* LaNiAl5 (space group P4/mmm): r²SCAN La 5d projected DOS at the Fermi level (states/eV per La atom) 0.47, La 4f projected DOS at the Fermi level (states/eV per La atom) 0.14, Ni 3d projected DOS at the Fermi level (states/eV per Ni atom) 0.31, Al 3p projected DOS at the Fermi level (states/eV per Al atom) 0.25
* La3Ag4Ga4 (space group Immm): r²SCAN La 5d projected DOS at the Fermi level (states/eV per La atom) 1.13, La 4f projected DOS at the Fermi level (states/eV per La atom) 0.11, Ag 4d projected DOS at the Fermi level (states/eV per Ag atom) 0.083, Ga 4s projected DOS at the Fermi level (states/eV per Ga atom) 0.029, Ga 4p projected DOS at the Fermi level (states/eV per Ga atom) 0.70